Within r²SCAN+SOC, electrons in YMoB4 [Pbam] (remark: The undoped crystal's own electrons and holes change the coefficient by 10 μV/K or more up to 10¹⁸ per cm³ at 300 K, up to 10¹⁹ at 600 K and up to 10²⁰ at 900 K, and the second set's often at heavier doping and lower temperature too. Those values hang on the gap, and on giving electrons and holes the same relaxation time. r2SCAN usually makes a gap too narrow. HSE06 gives these bands a gap of 0.54 eV) is found to have a S (600 K, doping 1e+18 cm⁻³) of -14 μV K⁻¹, a S (600 K, doping 1e+19 cm⁻³) of -195 μV K⁻¹, a S (600 K, doping 1e+20 cm⁻³) of -302 μV K⁻¹ and a S (600 K, doping 1e+21 cm⁻³) of -133 μV K⁻¹.